Computed values

[r²SCAN+SOC] BaCu4As2 (R-3m, #166), p-type carriers (remark: The undoped crystal's own electrons and holes change the coefficient by 10 μV/K or more up to 10²¹ per cm³ at 300 K, up to 10²¹ at 600 K and up to 10²¹ at 900 K, and the second set's often at heavier doping and lower temperature too. Those values, of which some even have their sign reversed, hang on the overlap, and on giving electrons and holes the same relaxation time. r2SCAN can close a real gap): Seebeck coefficient S at T = 300 K and doping concentration 1e+18 cm⁻³ = -5 uV/K, Seebeck coefficient S at T = 300 K and doping concentration 1e+19 cm⁻³ = -5 uV/K, Seebeck coefficient S at T = 300 K and doping concentration 1e+20 cm⁻³ = -4 uV/K
[DFT-r2SCAN] La4NSeS2 (P2/m): La 5d partial density of states at the Fermi level per eV per La atom = 0.67, La 4f partial density of states at the Fermi level per eV per La atom = 0.13, N 2p partial density of states at the Fermi level per eV per N atom = 0.058, Se 4p partial density of states at the Fermi level per eV per Se atom = 0.043, S 3p partial density of states at the Fermi level per eV per S atom = 0.067
[DFT-r2SCAN] Ba2(NO3)(OH)3 (P-62m, #189): elastic stiffness C11 = 76.4 GPa, elastic stiffness C12 = 42.7 GPa, elastic stiffness C13 = 28.4 GPa, elastic stiffness C33 = 91.5 GPa, elastic stiffness C44 = 10.2 GPa
[r²SCAN+rVV10] I-42d CuGaTe2(110) on I-42d CuInTe2(110) (remark: this method missed its lab check): CBO (CuGaTe2 − CuInTe2) = 0.38 eV